Computed values

| Crystal | Space group | Method | N adsorption energy (RPBE) [eV] | O adsorption energy (RPBE) [eV] | RPBE adsorption energy of N relative to that of O [eV] |
|---|---|---|---|---|---|
| OsRh2Ir2 (21-1) | C2/m | RPBE | -0.48 | 0.37 | -0.85 |